| compound | symmetry | functional | result |
|---|---|---|---|
| Am₂CeO₆ | P3̄m1, no. 164 | r2SCAN | Am 5f orbital occupancy per atom 5.9; occupied Am 5f band center relative to the Fermi level -1.39 eV; O 2p orbital occupancy per atom 4.6; occupied O 2p band center relative to the Fermi level -3.21 eV |
| IrSr₂N | P4/mmm, no. 123 | r2SCAN+rVV10 | Ir 5d orbital occupancy per atom 7.8; occupied Ir 5d band center relative to the Fermi level -2.98 eV; N 2p orbital occupancy per atom 4.3; occupied N 2p band center relative to the Fermi level -5.19 eV |